Calculated properties

According to DFT-HSE06, neutral Ge_Sn in GeSiCSn (I212121) (32-site supercell, all Δμ = 0 relative to the elemental phases) has a ΔEf of -0.32 eV. At the DFT-r2SCAN level, neutral V_N in Ti3B8O6N8 (P-3) (N-rich chemical potentials) shows a ΔEf of 6.44 eV. According to SevenNet-0 (machine-learned potential), neutral V_P (site 4 of 8) in In6GaAlP8 (R3m) (48-site supercell, all Δμ = 0 relative to the elemental phases) has a ΔEf of 2.86 eV. At the r²SCAN+rVV10 level, neutral V_Sb in ScSb3Te6 (R-3m) (Sb-rich chemical potentials) (remark: ends as Te on Sb's site beside a vacancy of Te) shows a ΔEf of 1.73 eV. At the DFT-r2SCAN level, neutral V_O in Na2TiTeO6 (R3) (O-rich chemical potentials) shows a ΔEf of 2.81 eV. According to DFT-PBEsol, neutral Ga_Ni (site 3 of 4) in Ni9ZnGa2 (P4/mmm) (48-site supercell, all Δμ = 0 relative to the elemental phases) has a ΔEf of -0.56 eV. At the DFT-HSE06 level, a neutral O vacancy (site 1 of 3) in NaBiHf2O6 (Imm2) (30-atom cell, from the pure elements) (remark: doubtful: it includes the strain energy of another functional's geometry) shows a ΔEf of 6.11 eV. According to DFT-r2SCAN, neutral V_Ba in rhombohedral BaTiO3 (R3m) (Ba-rich chemical potentials) has a ΔEf of 9.84 eV.